First-principles data

formula, symmetry, theory, remark, formation energy per atom [eV/atom], measured
huanzalaite (magnesium tungsten oxide), -, SCAN, -, -2.7, formation enthalpy = -1518 kJ/mol
W₂Tl₃NaO₈, "P3̄m1, trigonal", r2SCAN meta-GGA, -, -1.9, -
Ti₂Ac₂O₇, "Cmc2₁, orthorhombic", r2SCAN meta-GGA, -, -3.6, -
C₃H₅N₄NaO₆, "P2₁/c, monoclinic", r2SCAN+rVV10, -, -0.5, -
Sr2RhRuO6, R-3, r2SCAN meta-GGA, -, -2.0, -
Mo₂RuNb, "F4̄3m, cubic", HSE06 hybrid DFT, -, -0.1, -
antifluorite sodium selenide, -, BEEF-vdW, -, -1.1, "formation enthalpy = -82 kcal/mol (CaF2 type, 298 K)"
Bi₂In₃Ca, "C2/c, monoclinic", r2SCAN+rVV10, -, -0.3, -
BaOCl, C2/m, r2SCAN+rVV10, doubtful: it includes the strain energy of another functional's geometry, -2.3, -
V₃BaNS₄, "Pm, monoclinic", r2SCAN meta-GGA, -, -1.4, -
In₂CuAuSe₂Te₂, "C2, monoclinic", DFT-LDA, -, -0.2, -
CoLuC₂, "Amm2, orthorhombic", optB86b-vdW, -, -0.4, -
C₁₇H₁₈O₄S, "P2₁, monoclinic", r2SCAN+rVV10, -, -0.2, -
CuTe5, Cmcm, rev-vdW-DF2, -, 0.0, -
Pb3Sn2CdTe6, C2/m, SG4, -, -0.3, -
K3ScS3, C2/m, r2SCAN+rVV10, -, -1.7, -